First-principles data

Al6Co4IrNi [P4mm, no. 99] by HISS (remark: another spin order may be lower) → total magnetic moment 3.46 μB per formula unit
KMgP [P63/mmc] by DFT (r2SCAN) → total magnetic moment 0.00 μB per formula unit
CuInMo2O8 [P-1, no. 2] by DFT (r2SCAN) → total magnetic moment 0.00 μB per formula unit
AlAs3Mn2 [P-6m2, no. 187] by DFT (PBE) (remark: another spin order may be lower) → total magnetic moment 5.89 μB per formula unit
Br5CaClCr [P1, no. 1] by DFT (LDA) (remark: another spin order may be lower) → total magnetic moment 2.07 μB per formula unit
LaCo6Si6 [C2/m] by DFT (r2SCAN) → total magnetic moment 0.00 μB per formula unit
AuCrPd2 [P4/mmm, no. 123] by r2SCAN+SOC (remark: other calculations of this phase find no net moment) → total magnetic moment 3.65 μB per formula unit
Ag16FO47PdTa15 [P1, no. 1] by r2SCANh → total magnetic moment 0.00 μB per formula unit
TlLuS2 [R-3m] by r2SCAN+rVV10 → total magnetic moment 0.00 μB per formula unit
B1 AsTh by r2SCAN+rVV10 → total magnetic moment 0.00 μB per formula unit
Br2Cu2O5Te2 [P-4, no. 81] by r2SCAN+U → total magnetic moment 0.00 μB per formula unit
AuI2Li [P-42m, no. 111] by r2SCAN+rVV10 → total magnetic moment 0.00 μB per formula unit
Fe9LaY2 [R-3m, no. 166] by DFT (r2SCAN) → total magnetic moment 19.4 μB per formula unit
CuPbSm [P63mc, no. 186] by DFT (r2SCAN) (remark: 4f moments left out) → total magnetic moment 0.00 μB per formula unit
Cu6MnO32PbW8 [C2, no. 5] by r2SCAN+U (remark: the magnetic order is undecided) → total magnetic moment 0.00 μB per formula unit
H7LaPd2 [P4/mmm, no. 123] by DFT (PBE) → total magnetic moment 0.00 μB per formula unit
Ru7Si8 [P1, no. 1] by DFT (r2SCAN) → total magnetic moment 0.00 μB per formula unit
B1 AsYb by SCAN → total magnetic moment 0.00 μB per formula unit
Hf3Mn2Si3 [P63/mcm, no. 193] by DFT (r2SCAN) → total magnetic moment 0.00 μB per formula unit
β1-NiZn [P4/mmm] by DFT (r2SCAN) → total magnetic moment 0.00 μB per formula unit
corundum-type O3V2 [R-3c, no. 167] by r2SCAN+D3(BJ) (remark: other calculations of this phase find no net moment) → total magnetic moment 4.0 μB per formula unit
MnNb2Rh9 [P4/mmm, no. 123] by DFT (r2SCAN) → total magnetic moment 3.45 μB per formula unit
Hf2S6V [R-3, no. 148] by r2SCAN+D3(BJ) (remark: another spin order may be lower) → total magnetic moment 1.00 μB per formula unit
FeGa2MoRu3Sc [Cmme, no. 67] by DFT (PBEsol) (remark: the magnetic order is undecided) → total magnetic moment 0.34 μB per formula unit